First-principles data

We ran DD-PBE0 on Sr2ZrMnO6 (space group Fm-3m) (remark: not the ground state) and found that its magnetic moment is 3.0 μB per formula unit.

We ran r2SCAN+D4 on tetragonal Cu$_{6}$AsSe (space group P4mm, no. 99) and found that its magnetic moment is 0.00 μB per formula unit.

When monoclinic Li$_{2}$FeCrO$_{4}$ (space group C2/c, no. 15) is calculated with PBE, the magnetic moment is 0.00 μB per formula unit.

We ran PBE on Tl4SnTe2Se (space group I4/mcm) and found that its magnetic moment is 0.00 μB per formula unit.

We ran r2SCAN on orthorhombic SrCaZr$_{10}$Bi$_{2}$N$_{5}$ (space group Cmcm, no. 63) and found that its magnetic moment is 0.00 μB per formula unit.

We ran r2SCAN+rVV10 on BiHgO2Cl (space group R-3m) and found that its magnetic moment is 0.00 μB per formula unit.

When TlYNbO2 (space group P1) is calculated with r2SCAN, the magnetic moment is 0.00 μB per formula unit.

We ran r2SCAN+rVV10 on AcIr2In2 (space group I4/mmm) and found that its magnetic moment is 0.00 μB per formula unit.

We ran LAK on cubic BaSrCrBiO$_{6}$ (space group F$\bar{4}$3m, no. 216) (remark: another spin order may be lower) and found that its magnetic moment is 1.08 μB per formula unit.

We ran r2SCAN on cubic BeV$_{4}$Se$_{8}$ (space group F$\bar{4}$3m, no. 216) and found that its magnetic moment is 6.00 μB per formula unit.

When orthorhombic NaNpO$_{4}$ (space group Cmmm, no. 65) is calculated with r2SCAN, the magnetic moment is 0.00 μB per formula unit.

When trigonal LiZnInF$_{6}$ (space group P321, no. 150) is calculated with r2SCAN+rVV10, the magnetic moment is 0.00 μB per formula unit.

We ran r2SCAN+rVV10 on CrTi3Se8 (space group R-3m) and found that its magnetic moment is 0.00 μB per formula unit.

We ran r2SCAN on triclinic Si$_{5}$As$_{6}$O$_{25}$ (space group P$\bar{1}$, no. 2) and found that its magnetic moment is 0.00 μB per formula unit.

We ran BEEF-vdW on hexagonal ErNiAl (space group P$\bar{6}$2m, no. 189) (remark: other calculations of this phase find no net moment) and found that its magnetic moment is 2.56 μB per formula unit.

When orthorhombic Cs$_{2}$CoO$_{3}$ (space group Cmce, no. 64) is calculated with r2SCAN, the magnetic moment is 0.00 μB per formula unit.

When trigonal Ti$_{2}$TaOs$_{2}$Ir (space group P$\bar{3}$m1, no. 164) is calculated with PBE, the magnetic moment is 0.00 μB per formula unit.

When cubic Laves phase TaCo$_{2}$ is calculated with PBEsol+SOC, the magnetic moment is 0.67 μB per formula unit.

We ran r2SCAN on monoclinic CuScSe$_{2}$ (space group C2/m, no. 12) and found that its magnetic moment is 0.00 μB per formula unit.

We ran r2SCAN on orthorhombic LaUO$_{4}$ (space group Fddd, no. 70) (remark: the magnetic order is undecided) and found that its magnetic moment is 1.00 μB per formula unit.

When rhombohedral LiCrSe$_{2}$ (space group R3m, no. 160) is calculated with LDA (remark: another spin order may be lower), the magnetic moment is 3.0 μB per formula unit.

When cubic ScPd$_{6}$Cu (space group Fm$\bar{3}$m, no. 225) is calculated with r2SCAN, the magnetic moment is 0.00 μB per formula unit.

We ran rev-vdW-DF2 on hexagonal scandium oxysulfide (space group P6$_{3}$/mmc, no. 194) and found that its magnetic moment is 0.00 μB per formula unit.

We ran r2SCAN+rVV10 on LaCuOSe (space group P4/nmm) and found that its magnetic moment is 0.00 μB per formula unit.

When orthorhombic BaLaCuTe$_{3}$ (space group Cmcm, no. 63) is calculated with HSEsol, the magnetic moment is 0.00 μB per formula unit.

When tetragonal Ga$_{2}$SnTe (space group I$\bar{4}$2d, no. 122) is calculated with HSE06+D3, the magnetic moment is 0.00 μB per formula unit.

We ran r2SCAN on hexagonal Zr$_{2}$RuGa$_{3}$ (space group P6$_{3}$/mmc, no. 194) and found that its magnetic moment is 0.75 μB per formula unit.

We ran PBE+U on trigonal Y$_{3}$Fe$_{5}$GeO$_{14}$ (space group P3, no. 143) (remark: another spin order may be lower) and found that its magnetic moment is 4.99 μB per formula unit.

When Mn2O3 (space group R-3) is calculated with r2SCAN+U, the magnetic moment is 0.00 μB per formula unit.

When tetragonal Sc$_{2}$PtAu (space group P4/mmm, no. 123) is calculated with r2SCAN, the magnetic moment is 0.00 μB per formula unit.

When monoclinic TlMn$_{4}$SbO$_{9}$ (space group C2/m, no. 12) is calculated with PBE+U (remark: another spin order may be lower), the magnetic moment is 14.00 μB per formula unit.

When ScGaTe3 (space group Pnma) is calculated with r2SCAN, the magnetic moment is 0.00 μB per formula unit.